| Crystal | Symmetry | System | Theory | Remark | Result |
|---|---|---|---|---|---|
| monoclinic Se4Ti3 | C2/m, #12 | +2.4% shear strain between [010] and [001] | DFT-PBEsol | doubtful | max. atomic spin moment m_s 0.126 μ_B |
| trigonal MnNa2O8P2Sr | P-3m1, #164 | on the lattice of Na2BaMnP2O8 | DFT-PBEsol | - | max. atomic spin moment m_s 4.494 μ_B |
| V3GaO8 | Cm | -3.6% uniaxial strain along [010], other dimensions held | DFT-r2SCAN | - | max. atomic spin moment m_s 0.732 μ_B; strain energy E_s 16.38 meV per atom; uniaxial stress (+ tensile, − compressive) -13.64 GPa |
| Ca2MnI6 | P-31m | at 1 GPa | DFT-HSE06 | - | max. atomic spin moment m_s 4.629 μ_B |
| TiHf2TaO8 | C222 | - | r²SCAN+D3(BJ) | not the ground state | max. atomic spin moment m_s 0.725 μ_B |
| MnTe2S6 | C2/m | neutral Te interstitial, 27-atom cell | r²SCAN+rVV10 | - | max. atomic spin moment m_s 3.734 μ_B |
| orthorhombic AsF6IrO2 | Cmmm, #65 | - | MS1 | - | max. atomic spin moment m_s 1.267 μ_B |
| La3MnAlS7 | P63 | spins ferromagnetic | HSE12 | - | max. atomic spin moment m_s 4.480 μ_B |